Simulation summary

When TiSn3S6Te2 [P3m1, No. 156] (-4.5% uniaxial strain along [11-20], other dimensions held) is calculated with r2SCAN+D3(BJ), the lowest q = 0 optical phonon frequency ν_opt (minus sign if imaginary) is 16.10 cm^-1.
We ran r2SCAN+rVV10 with HSE06 band edges on a vacancy on the selenium sublattice (VSe) in CdInPSe [R3m, No. 160] and found that its zero-phonon line for hole capture in charge state +1 is 0.97 eV, its Franck–Condon relaxation energy on hole trapping by the +1 charge state is 0.75 eV, its ⟨ħω⟩ (h⁺ capture, initial q = +1) is 12 meV, its lower-bound Huang-Rhys factor for capture of a hole by the defect with charge +1 is 62.4 and its crossing-point barrier for nonradiative multiphonon hole capture by the center in charge state +1 is 0.02 eV.
When a zinc substitutional on nickel (ZnNi) in BaNi2Al9 [P6/mmm, No. 191] (1 in 4) is calculated with DFT (r2SCAN), the electronic DOS in a window of about ±0.4 eV centered on the Fermi energy is 0.388 states/eV per atom.
When BaRhPdSn2 [P4/nmm, No. 129] is calculated with DFT (r2SCAN), the number of electrons in occupied 5p states per Ba atom is 6.0, the occupied Ba 5p band center relative to the Fermi level is -13.42 eV, the number of electrons in occupied 4d states per Rh atom is 8.5, the occupied Rh 4d band center relative to the Fermi level is -2.36 eV, the number of electrons in occupied 4d states per Pd atom is 9.4 and the occupied Pd 4d band center relative to the Fermi level is -3.10 eV.
We ran r2SCAN+rVV10 on V(100)/1L MoSSe (S side down) (remark: the sheet didn't stay whole) and found that its unrelaxed work of adhesion is 5.053 J m-2, its height of the monolayer above the substrate surface is 1.481 angstrom, its contact work function is 3.794 eV and its VL shift on addition of the two-dimensional layer is 0.887 eV.
We ran r2SCAN+rVV10 with HSE06 band edges on an oxygen substitutional on bromine (OBr) in BaThBr6 [Pmma, No. 51] (site 4i at 0.07 0 0.86, in the growth that favours it most) and found that its formation energy at the VBM for charge state +1 is 2.03 eV and its formation energy at the VBM for charge state -1 is 2.84 eV.
When YScIn [P63/mmc, No. 194] is calculated with DFT (r2SCAN), the C11 is 120 GPa, the C12 is 54.1 GPa, the C13 is 31.5 GPa, the C33 is 97.7 GPa and the C44 is 46.7 GPa.
When Zr3CrAl2C2 [P-3m1, No. 164] (on the lattice of Zr3NbAl2C2) is calculated with PBEsol+DMFT, the largest screened d-shell local moment in the paramagnetic phase is 0.619 μB, the largest instantaneous d-shell magnetic moment is 2.083 μB and the QP mass enhancement is 1.295.